Computed values

| compound | space group | case | functional | longest distance from Cr to its first shell of neighbours [Å] | change in volume [%] |
|---|---|---|---|---|---|
| CsCr5Se8 | C2/m | at 1.5 GPa | r2SCAN | 2.648 | -2.719 |